Calculated properties

HfRu5Cu2 (space group P1) | r2SCAN meta-GGA | average volume per atom: 13.9 A^3/atom